Task: estimate the r²SCAN result for a S-for-N substitution in Mn6CN2 (space group P-31m) (substituted fraction x = 1/6).
Answer: density of states within about 0.4 eV of the Fermi level 0.541 states/eV per atom, spin polarisation near the Fermi level -7.53 %, net spin moment of the cell 46.96 μB and largest spin moment on one atom 2.757 μB

Q: What does GGA-PBEsol give for PtTe5 (space group P2/m)?
A: The density of states within about 0.4 eV of the Fermi level is 0.362 states/eV per atom.

Task: estimate the optB86b-vdW result for SrCd6Zn2Ag2 (space group Amm2).
Answer: density of states within about 0.4 eV of the Fermi level 0.387 states/eV per atom

Task: estimate the HSE12 result for a neutral W-on-Ru antisite (next to 8 Ru, 2 Ta and 2 W) in TaWRu6 (space group P4/mmm) (32-atom cell).
Answer: density of states within about 0.4 eV of the Fermi level 0.725 states/eV per atom

Task: estimate the r²SCAN result for Ba7In3O2 (space group P2/m).
Answer: density of states within about 0.4 eV of the Fermi level 0.573 states/eV per atom

Task: estimate the SOGGA result for Sc2HgAl (space group P4/mmm).
Answer: density of states within about 0.4 eV of the Fermi level 0.730 states/eV per atom

Task: estimate the vdW-DF-C09 result for HfZrTi2Ge8 (space group Pmm2).
Answer: density of states within about 0.4 eV of the Fermi level 0.351 states/eV per atom

Task: estimate the HSE result for SiGe2P4 (space group Fd-3m).
Answer: density of states within about 0.4 eV of the Fermi level 0.378 states/eV per atom, highest zone-centre vibration of the computed cell 404.8 cm⁻¹ and energy of mixing from Ge3P4 and Si3P4 in the Fd-3m structure 57.32 meV/atom

Q: What does GGA-PBEsol give for RuPdPt6Ge4 (space group Pm)?
A: The density of states within about 0.4 eV of the Fermi level is 0.323 states/eV per atom.

Q: What does rev-vdW-DF2 give for Ti6HfNb2In3 (space group Cmmm)?
A: The density of states within about 0.4 eV of the Fermi level is 1.201 states/eV per atom.

Task: estimate the TASK result for neutral S on the Bi site in Y5Bi4S (space group I4/m) (30-atom host supercell).
Answer: density of states within about 0.4 eV of the Fermi level 0.275 states/eV per atom

Q: What does HSE give for Ba2Mg6Sn3 (space group P31m)?
A: The density of states within about 0.4 eV of the Fermi level is 0.302 states/eV per atom.